NbV2O6 (P1) / DFT-HSE06 / calculated electronic band gap 2.40 eV
NbBO4 (I41/amd) / DFT-HSE06 / calculated electronic band gap 4.24 eV
(01-12)-oriented calcite-type AlBO3 surface, top layer half a layer of BO, then O, from the bulk band edges / DFT-HSE06 / surface IP 9.71 eV
BaHoCuTe3 (No. 63) / DFT-HSE06 (remark: 4f levels left out) / calculated minimum direct band gap 1.45 eV / calculated Eg^SOC 0.91 eV / calculated minimum vertical band gap in the presence of SOC 1.27 eV
Ti2Ge3 (No. 64) / DFT-r2SCAN / colour parameter L* 78 / a* coordinate in CIELAB color space 1 / CIE b* 1 / metric chroma C*ab 2
LuIrAl (P-62m), -3.6% biaxial strain in the (0001) plane / DFT-r2SCAN (remark: without LO-TO splitting) / highest Γ-point phonon frequency 374 cm^-1
ErMoO4Cl (No. 12) / DFT-r2SCAN / elastic stiffness constant C11 161 GPa / elastic stiffness constant C12 46.4 GPa / elastic stiffness constant C13 70.9 GPa / elastic stiffness constant C22 169 GPa / elastic stiffness constant C23 29.1 GPa / elastic stiffness constant C33 132 GPa
ZrNi2Si2 (No. 139), biaxially strained by -1.5% in the (110) plane / DFT-PBEsol / wavenumber of the lowest-lying optical phonon at the Brillouin zone centre (negative if imaginary) 165.4 cm^-1
LaIr2In5 (No. 71) / DFT-r2SCAN / resistivity × MFP, worst axis 20.4 ×10⁻¹⁶ Ω m²
Ti3BTe (No. 11) / DFT-r2SCAN / plasma energy ħω_p 2.70 eV / Fermi-surface rms average of vF 2.58 ×10⁵ m/s / product of resistivity and mean free path 18.9 ×10⁻¹⁶ Ω m² / plasma frequency along the direction where it is lowest 2.23 eV / largest principal plasma frequency 3.26 eV / product of bulk resistivity and mean free path (ρ0λ) along the optimal axis 13.5 ×10⁻¹⁶ Ω m²
Li3Nb3TeO12 (No. 1) / DFT-r2SCAN / shear modulus 85 GPa / Young modulus 206 GPa
Sc6Mg2ON (No. 225) / DFT-r2SCAN / electric field gradient Vzz at Sc -3.19 ×10²¹ V/m² / Sc-site field-gradient asymmetry parameter 0.00 / absolute value of the nuclear quadrupole coupling constant of scandium 17.0 MHz / highest pure quadrupole resonance frequency of scandium 3.64 MHz / electric field gradient Vzz at Mg 0.00 ×10²¹ V/m² / electric field gradient Vzz at O 0.00 ×10²¹ V/m²
Nb3W6Ta2Mo (Immm) / DFT-HSE06 / calculated electronic band gap 0.00 eV
CsAgAu2Se2 (No. 12), under biaxial strain of +1.6% in the (001) plane, other dimensions fixed / DFT-HSE06 / calculated electronic band gap 2.70 eV
La2MnRhO6 (No. 12) / r2SCAN+U / crystal density 7.16 g cm⁻³
YThO3I (No. 164) / DFT-HSE06 / calculated electronic band gap 3.65 eV
Pt6GaAl (No. 123) / DFT-r2SCAN / colour parameter L* 83 / a* coordinate in CIELAB color space 0.00 / CIE b* -4 / metric chroma C*ab 4
Cd4MgHgSe4Te2 (No. 31), SL with (m, n) = (2, 2) / EV93 / electron effective mass m* 0.11 m_0
Y4Pt4O13 (Imm2), (011) surface / DFT-r2SCAN (remark: may be polar) / surface energy σ 1.35 J/m^2
orthorhombic Co2Si, Ga as a dilute alloying solute / DFT-r2SCAN (remark: it replaces Si; with a chemical potential of -0.96 eV for the replaced atom) / E_sol relative to the pure solute element 0.19 eV
C9H17NO2 (P-1) / r2SCAN+rVV10 / electric field gradient Vzz at N -5.02 ×10²¹ V/m² / N-site field-gradient asymmetry parameter 0.42 / absolute value of the nuclear quadrupole coupling constant of nitrogen 2.48 MHz / highest pure quadrupole resonance frequency of nitrogen 2.12 MHz
Ba3SnO4 (No. 31), mobile holes (h⁺) / HSE06 + SOC / Seebeck coefficient (1e+18 cm⁻³ doping, 900 K) 682 μV/K / Seebeck coefficient (1e+19 cm⁻³ doping, 900 K) 484 μV/K / Seebeck coefficient (1e+20 cm⁻³ doping, 900 K) 290 μV/K / Seebeck coefficient (1e+21 cm⁻³ doping, 900 K) 121 μV/K
Al8SiO14 (Cm) / DFT-r2SCAN / incompressibility 184 GPa
SmCoO3 (Pnma) / r2SCAN+U / incompressibility 208 GPa
Ca2LaInN (No. 123) / r2SCAN+rVV10 / absorption cross section per particle volume (C_abs/V) for a small sphere immersed in water, 400 to 700 nm 14 μm²/μm³ / absorption cross section per particle volume (C_abs/V) for a small sphere immersed in water, 700 to 1350 nm 9.2 μm²/μm³
Ag3CuCl4 (No. 121), biaxially strained by +3.6% in the (100) plane / DFT-HSE06 / volume 25.7 A^3/atom
CaIr3Ge7 (No. 167) / DFT-r2SCAN / interband contribution to ε2 at 3 eV 20 / interband contribution to ε2 at 5 eV 15
Ba3Sc2O5S (No. 123), migration of the Ba vacancy, ion charge: 2, path: the easiest / r2SCAN on a learned potential's paths / migration energy 1.94 eV
LaRhIr2 (No. 166) / DFT-r2SCAN / real part of the dielectric function at 633 nm -6.1 / Im(ε) at 633 nm 36
MgSiAsP (I212121), Tm on Mg's site, in the growth that favours it most / r2SCAN with HSE06 band edges / energy of defect formation with the Fermi level at the gap centre 1.60 eV
amorphous Al80Y20 oxide / r2SCAN+rVV10 (remark: a learned potential made the glass) / glass-limit thermal conductivity at 300 K from Cahill's formula 1.2 W m⁻¹ K⁻¹ / high-temperature minimum thermal conductivity (Cahill model) 1.5 W m⁻¹ K⁻¹ / longitudinal wave velocity 6.80 km/s / transverse sound speed cT 3.71 km/s
HfCo2NiSi5 (No. 156), +1.6% [0001] uniaxial strain / DFT-r2SCAN / unit-cell edge length a 3.826 Å / length of lattice vector c 9.851 Å / crystal density 6.588 g cm⁻³ / mean nearest-neighbor separation 2.315 Å / smallest first-neighbour distance of silicon 2.243 Å / longest Si–neighbour distance in the first coordination sphere 2.940 Å